Within r²SCANh, TlTaO3 (#221) is found to have a magnetic moment per formula unit of 0.00 μB.
NaLiBeS2 (#156) was studied in r²SCAN+rVV10, where its magnetic moment per formula unit equals 0.00 μB.
Sr2InTaO6 (#14) was studied in r2SCAN meta-GGA, where its magnetic moment per formula unit equals 0.00 μB.
CuAs2O6 (#12) was studied in HSE06 hybrid DFT, where its magnetic moment per formula unit equals 0.00 μB.
AlTiTaN4 (#74) was studied in r2SCAN meta-GGA, where its magnetic moment per formula unit equals 0.00 μB.
Within r2SCAN meta-GGA, MnCo6Ir2 (P-31m) is found to have a magnetic moment per formula unit of 15.72 μB.
Ca5Fe2V3O14 (#1) was studied in r2SCAN meta-GGA (remark: another spin order may be lower), where its magnetic moment per formula unit equals 1.01 μB.
Within DFT (PBE), MnFe3 (#12) (remark: doubtful; another spin order may be lower) is found to have a magnetic moment per formula unit of 3.17 μB.
Within r²SCAN+U, Ni15FeSi8O32 (#12) is found to have a magnetic moment per formula unit of 2.00 μB.
VFe6Ge (P4/mmm) was studied in r2SCAN meta-GGA, where its magnetic moment per formula unit equals 12.67 μB.
BaGdO3 (#167) was studied in r2SCAN meta-GGA, where its magnetic moment per formula unit equals 6.0 μB.
Zr5In4Al (#123) was studied in r2SCAN meta-GGA, where its magnetic moment per formula unit equals 0.00 μB.
π-phase Mg3FeAl9Si5 was studied in DFT (PBE), where its magnetic moment per formula unit equals 0.00 μB.
sodium hexachloroplumbate (#14) was studied in r²SCAN+rVV10, where its magnetic moment per formula unit equals 0.00 μB.
Within r²SCAN+rVV10, Hf3Ru4Bi (#229) (remark: the magnetic order is undecided) is found to have a magnetic moment per formula unit of 0.6 μB.
Within r2SCAN meta-GGA, NbFe4Rh (#216) is found to have a magnetic moment per formula unit of 9.91 μB.
Lu2HfS5 (#2) was studied in r²SCAN+D4, where its magnetic moment per formula unit equals 0.00 μB.
In2AlP3 (Imm2) was studied in HSE06 hybrid DFT, where its magnetic moment per formula unit equals 0.00 μB.
Within r2SCAN meta-GGA, NaVW2O8 (#13) is found to have a magnetic moment per formula unit of 0.00 μB.
Within vdW-DF-cx, 3R-molybdenum ditelluride (#160) is found to have a magnetic moment per formula unit of 0.00 μB.
Within r2SCAN meta-GGA, CoNi3B2 (#42) is found to have a magnetic moment per formula unit of 0.00 μB.
Within r²SCAN+U+rVV10, Cs3Fe2Cl9 (P-3m1) is found to have a magnetic moment per formula unit of 0.00 μB.
Ni3Hg2S2 (#166) was studied in r2SCAN meta-GGA, where its magnetic moment per formula unit equals 0.00 μB.
Cd4Te2SeS (I-4) was studied in r2SCAN meta-GGA, where its magnetic moment per formula unit equals 0.00 μB.
Zn30OTe24S5 (#1) was studied in HSEsol, where its magnetic moment per formula unit equals 0.00 μB.
LaTiSbO6 (P312) was studied in HSEsol, where its magnetic moment per formula unit equals 0.00 μB.
Within r²SCAN+U, ZnCo3Fe8O16 (#1) is found to have a magnetic moment per formula unit of 13.00 μB.
Li3LuV4O12 (P1) was studied in r2SCAN meta-GGA (remark: another spin order may be lower), where its magnetic moment per formula unit equals 2.0 μB.
VB4 (#71) was studied in DFT (PBE), where its magnetic moment per formula unit equals 0.00 μB.
CrC2 (#191) was studied in DFT-LDA (remark: not the ground state), where its magnetic moment per formula unit equals 0.00 μB.
Within r²SCAN+rVV10, Pb2CdGeTe4 (#166) is found to have a magnetic moment per formula unit of 0.00 μB.
BaMnO2 (#152) was studied in r²SCAN+U, where its magnetic moment per formula unit equals 0.00 μB.